Compound, Symmetry, Method, Result
CuHgInTe3, Cm, r2SCAN+rVV10, mean Bader charge on copper atoms 0.22 e; mean Bader charge on mercury atoms 0.15 e; mean Bader charge on indium atoms 0.80 e; mean Bader charge on tellurium atoms -0.39 e
TlCuOsCl6, C2, r2SCAN+rVV10, mean Bader charge on thallium atoms 0.79 e; mean Bader charge on copper atoms 0.89 e; mean Bader charge on osmium atoms 1.38 e; mean Bader charge on chlorine atoms -0.51 e
CaMgAu4Zn2, R-3m, DFT (r2SCAN), mean Bader charge on calcium atoms 1.45 e; mean Bader charge on magnesium atoms 1.63 e; mean Bader charge on gold atoms -1.00 e; mean Bader charge on zinc atoms 0.46 e
Co4Al3Si, P4/mmm, DFT (r2SCAN), mean Bader charge on cobalt atoms -1.64 e; mean Bader charge on aluminum atoms 2.05 e; mean Bader charge on silicon atoms 0.40 e
ordered NiGe0.75Si0.25, "Pm, No. 6", DFT (r2SCAN), mean Bader charge on nickel atoms -0.24 e; mean Bader charge on germanium atoms 0.17 e; mean Bader charge on silicon atoms 0.47 e
intermetallic Ni4AuIn, "F-43m, No. 216", DFT (r2SCAN), mean Bader charge on nickel atoms -0.08 e; mean Bader charge on gold atoms -0.50 e; mean Bader charge on indium atoms 0.83 e
Sc2NbNi9, P4/mmm, DFT (r2SCAN), mean Bader charge on scandium atoms 1.50 e; mean Bader charge on niobium atoms 1.27 e; mean Bader charge on nickel atoms -0.48 e
intermetallic La5Mg3, "Cmmm, No. 65", DFT (r2SCAN), mean Bader charge on lanthanum atoms 0.36 e; mean Bader charge on magnesium atoms -0.60 e
ytterbium manganese iridium germanide YbMnIrGe2, "I-4m2, No. 119", DFT (r2SCAN), mean Bader charge on ytterbium atoms 1.47 e; mean Bader charge on manganese atoms 0.65 e; mean Bader charge on iridium atoms -1.17 e; mean Bader charge on germanium atoms -0.47 e
TiOSCl6, P-1, r2SCAN+U+rVV10, mean Bader charge on titanium atoms 2.14 e; mean Bader charge on oxygen atoms -1.30 e; mean Bader charge on sulfur atoms 1.72 e; mean Bader charge on chlorine atoms -0.43 e
barium lanthanum selenide BaLaSe2, "P63/mmc, No. 194", r2SCAN+rVV10, mean Bader charge on barium atoms 1.27 e; mean Bader charge on lanthanum atoms 1.66 e; mean Bader charge on selenium atoms -1.47 e
intermetallic LaHfSn, "P4/nmm, No. 129", DFT (r2SCAN), mean Bader charge on lanthanum atoms 1.26 e; mean Bader charge on hafnium atoms 0.64 e; mean Bader charge on tin atoms -1.89 e
intermetallic ScMgZrIn, "Pmmm, No. 47", DFT (r2SCAN), mean Bader charge on scandium atoms 1.18 e; mean Bader charge on magnesium atoms 1.14 e; mean Bader charge on zirconium atoms -0.21 e; mean Bader charge on indium atoms -2.12 e
indium(II) telluride (InTe), "R-3m, No. 166", r2SCAN+rVV10, mean Bader charge on indium atoms 0.57 e; mean Bader charge on tellurium atoms -0.57 e
intermetallic Mg6Pt5Au, "Cmmm, No. 65", DFT (r2SCAN), mean Bader charge on magnesium atoms 1.62 e; mean Bader charge on platinum atoms -1.67 e; mean Bader charge on gold atoms -1.36 e
barium palladium silicide BaPdSi3, "I4mm, No. 107", DFT (r2SCAN), mean Bader charge on barium atoms 1.23 e; mean Bader charge on palladium atoms -0.94 e; mean Bader charge on silicon atoms -0.10 e